Simulation summary

1. Ag$_4$Cu$_2$La$_3$ (C2/m, No. 12): DFT-r2SCAN plasma frequency 4.49 eV, rms Fermi velocity 5.33 ×10⁵ m/s, resistivity times mean free path 13.7 ×10⁻¹⁶ Ω m², lowest plasma frequency 3.76 eV, highest plasma frequency 4.87 eV, resistivity times mean free path along best axis 11.6 ×10⁻¹⁶ Ω m²